DFT results

At the PET-OMat-S+D3(BJ) (machine-learned potential) level, monoclinic AlGaPSb (P2/m) shows a cell volume (8 atoms) of 198.6 Å³ and a volume per atom of 24.82 Å³. At the r²SCAN+U level, triclinic Co₃Cu₂O₄ (P1) shows a cell volume of 889.9 Å³ and a number of formula units Z of 8.